First-principles data

tetragonal Gd2Mg7Ru (P4/mmm, #123) by r2SCAN => volume of the conventional unit cell (Z = 1) 232.2 Å³, volume per atom 23.22 Å³
TaFeGe (Amm2) by r2SCAN => volume of the unit cell 260.3 Å³, number of formula units Z 6